DFT (r2SCAN) gives Li2Mg2Mn3As4 (space group I-42m) a net moment of 0.00 μB/formula unit.
GAM predicts that K2FeRuO6 (space group R-3m) (remark: another spin order may be lower) has a magnetic moment of 4.14 μB per formula unit.
DFT (r2SCAN) predicts that L12 uranium trialuminide has a total spin moment per formula unit of 0.00 μB.
B3LYP gives Pt7IrO15F (space group P31) a total spin moment of 0.00 μB/formula unit.
PBE+D3(BJ) gives SbVAs2Br2 (space group P-6m2) (remark: another spin order may be lower) a magnetic moment of 0.84 μB per formula unit.
DFT (r2SCAN) predicts that anosovite-type tantalum(V) nitride has a total spin moment of 0.00 μB/formula unit.
r2SCAN+rVV10 predicts that Nd5AgSe8 (space group I-4) (remark: 4f moments left out) has a total spin moment of 0.00 μB/formula unit.
r2SCAN+U predicts that MoTcF6 (space group P4/mmm) has a net moment per formula unit of 0.00 μB.
r2SCAN+rVV10 gives Sc(SO4)Cl (space group Pnma) a total magnetic moment of 0.00 μB per formula unit.
DFT (r2SCAN) gives Ir2SiO7 (space group C2/c) a total magnetic moment per formula unit of 0.00 μB.
r2SCAN+rVV10 gives olivine-type CaYGaO4 (space group Pnma) a magnetic moment of 0.00 μB per formula unit.
hybrid DFT (HSE06) gives Hf2TiMnAl3 (space group P6mm) (remark: doubtful; another spin order may be lower) a total spin moment of 2.20 μB/formula unit.
r2SCAN+U predicts that Cu2ThO4 (space group I41/a) has a total spin moment of 0.00 μB per formula unit.
DFT (r2SCAN) predicts that L10 CoPd has a magnetic moment of 2.39 μB per formula unit.
hybrid DFT (HSE06) predicts that bismuth pyrotitanate (space group Fd-3m) has a magnetic moment of 0.00 μB per formula unit.
r2SCAN-L gives 2H-vanadium ditelluride (space group P63/mmc) (remark: other calculations of this phase find no net moment) a total magnetic moment per formula unit of 0.99 μB.
DFT-PBEsol predicts that W2MnPd9 (space group P4/mmm) (remark: another spin order may be lower) has a total magnetic moment per formula unit of 5.71 μB.
DFT-PBEsol gives Co3CuNi2 (space group P3m1) (remark: another spin order may be lower) a magnetic moment per formula unit of 5.96 μB.
DFT (r2SCAN) gives K2SrAcO4 (space group P2/m) a magnetic moment of 1.00 μB/formula unit.
DFT (r2SCAN) gives BaAg2TiSe4 (space group I222) a total magnetic moment of 0.00 μB/formula unit.
PBE+U gives Ni2MoO6 (space group P42/mnm) (remark: other calculations of this phase find no net moment) a total spin moment of 2.01 μB per formula unit.
DFT (r2SCAN) gives Sc3O4 (space group P-3m1) (remark: the magnetic order is undecided) a magnetic moment of 0.57 μB per formula unit.
mTASK predicts that corundum-type V2O3 (space group R-3c) (remark: other calculations of this phase find no net moment) has a net magnetic moment of 4.0 μB/formula unit.
DFT (r2SCAN) gives lithium nitride (space group P63/m) a net magnetic moment of 0.00 μB per formula unit.
DFT (LDA) predicts that CoIr3 (space group I4/mmm) has a net moment of 0.00 μB/formula unit.
DFT (r2SCAN) gives Ba2CuTaTe5 (space group P-1) a total spin moment of 0.00 μB per formula unit.
DFT (r2SCAN) predicts that Ac4Ni3Ir (space group Pmm2) has a total magnetic moment of 0.00 μB per formula unit.
DFT (r2SCAN) gives Zn5Te4S (space group Imm2) a magnetic moment of 0.00 μB per formula unit.
DFT (r2SCAN) predicts that La4Mg3In (space group R-3m) has a total spin moment of 0.00 μB/formula unit.
r2SCAN+rVV10 predicts that MnP-type FeS (space group Pnma) has a total magnetic moment of 0.00 μB per formula unit.
DFT (r2SCAN) predicts that VCr14Fe (space group Cmmm) has a net magnetic moment of 1.05 μB per formula unit.
optB88-vdW gives o-Fe7C3 (space group Pnma) a net moment per formula unit of 11.79 μB.